DFT results

compound & space group & case & functional & static ω(Γ) of the lowest optical branch at room temperature (SCPH, MLIP) [cm^-1] \\
\hline
SrO2 (strontium dioxide) & No. 139 & temperature: 300 & PET-MAD, anharmonic (SCPH), static frequency at 300 K, on a structure that the potential relaxed and DFT didn't & 136 \\